Compound, Symmetry, Theory, Result
Cs3Pm2YS6, C2/m, r2SCAN+rVV10, cell volume 715.2 Å³; number of formula units Z 2; volume per atom 29.80 Å³
AgCu2Al2, R3m, PET-OMat-S (machine-learned potential), unit cell volume (hexagonal axes) 218.3 Å³; number of formula units Z 3
BaCu3Ge2, P6/mmm, r2SCAN meta-GGA, conventional cell volume (6 atoms) 111.1 Å³
NaCr3O8, C2/m, r2SCAN+U, volume of the conventional unit cell (Z = 2) 314.6 Å³
MoSi2-type Cr2Al, -, PET-OMat-S (machine-learned potential), volume of the unit cell (Z = 2) 77.18 Å³
TiW3CN3, Pmm2, PET-OMat-S (machine-learned potential), cell volume V (8 atoms) 82.00 Å³; volume per atom 10.25 Å³
Ba2Pt, P-3m1, r2SCAN+rVV10, unit cell volume (3 atoms) 133.9 Å³; volume per atom 44.62 Å³
In2Ga2As3P, C2, DFT (PBEsol), unit cell volume 392.8 Å³; number of formula units Z 2; volume per atom 24.55 Å³
Ca2Au3Si, R-3m, HSE06 hybrid DFT, conventional cell volume (hexagonal axes) 365.3 Å³; number of atoms in the cell 18; volume per atom 20.30 Å³
zinc arsenide, P42/nmc, SCAN, conventional cell volume (40 atoms) 800.0 Å³; volume per atom 20.00 Å³
Cu, Fm-3m, GFN1-xTB (tight binding), unit-cell volume (4 atoms) 55.96 Å³
C15H15NO5, P-1, r2SCAN+rVV10, volume of the unit cell (Z = 2) 621.4 Å³; volume per atom 8.630 Å³